DFT results

At the r²SCAN level, beta-NdIr₂Si₂ (remark: 4f moments left out) shows a magnetic moment of 0.00 μB/formula unit.

According to BEEF-vdW, rutile-type NiF₂ (remark: in its own antiferromagnetic order) has a magnetic moment of 0.00 μB/formula unit.

According to r²SCAN, Ra4IrPt (R-3m) has a magnetic moment of 0.00 μB/formula unit.

According to r²SCAN, BaCu₅ZnP₂ (P4/mmm) has a magnetic moment of 0.00 μB/formula unit.

According to r²SCAN, RhPt2 (I4/mmm) has a magnetic moment of 2.02 μB/formula unit.

According to r²SCAN, MnFe2O4 (Pmma) (remark: the magnetic order is undecided) has a magnetic moment of 4.04 μB/formula unit.

At the r2SCAN+rVV10 level, Cs₂TiGa₂As₄ (P4₂/mcm) shows a magnetic moment of 0.00 μB/formula unit.

At the r²SCAN level, KMgBi (P4/nmm) shows a magnetic moment of 0.00 μB/formula unit.

At the r²SCAN level, TaV₂C (Cmcm) shows a magnetic moment of 0.00 μB/formula unit.

According to r²SCAN, Li₂Ti₃Al₅ (P4/mmm) has a magnetic moment of 0.00 μB/formula unit.

At the r²SCAN level, Mn₃Rh₂Pt (P3̄m1) (remark: other calculations of this phase find no net moment) shows a magnetic moment of 13.24 μB/formula unit.

According to GGA-PBEsol, HfTi₂Cu₃ (P3̄m1) (remark: another spin order may be lower) has a magnetic moment of 2.36 μB/formula unit.